We ran EAM (force field) on orthorhombic TiAu5 (#65) and found that its unit cell volume is 208.1 Å³ and its number of formula units Z is 2.